DFT results

At the DFT (r2SCAN) level, Fe6AlGe in P4/mmm shows a bulk modulus K of 159 GPa.

According to DFT (PBEsol), trigonal Na3ClBr2 in P-3m1, no. 164 has a bulk modulus K of 23 GPa.

According to r2SCAN+rVV10, orthorhombic La2InSb in Cmcm, no. 63 has a bulk modulus K of 52 GPa.

According to DFT (r2SCAN), monoclinic AgCrTiS4 in Cm, no. 8 has a bulk modulus K of 60 GPa.

At the DFT (r2SCAN) level, tetragonal Mn2Ge in I4/mmm, no. 139 shows a bulk modulus K of 85 GPa.

At the DFT (r2SCAN) level, tetragonal La2FeCuC in P4/mmm, no. 123 shows a bulk modulus K of 79 GPa.

According to DFT (r2SCAN), monoclinic Nb4Rh4AsP3 in Pm, no. 6 has a bulk modulus K of 236 GPa.

At the DFT (r2SCAN) level, monoclinic Fe2Co5 in C2/m, no. 12 shows a bulk modulus K of 200 GPa.

According to DFT (LDA), cubic HfPdCuSn in F-43m, no. 216 has a bulk modulus K of 173 GPa.

According to SevenNet-0 (machine-learned potential), VFe3Mn2Ge2N2 in Fmm2 has a bulk modulus K of 142 GPa.

At the DFT (r2SCAN) level, monoclinic La4Pd5Au2 in P2/m, no. 10 shows a bulk modulus K of 89 GPa.

At the DFT (r2SCAN) level, rhombohedral AgAuZn6 in R-3, no. 148 shows a bulk modulus K of 101 GPa.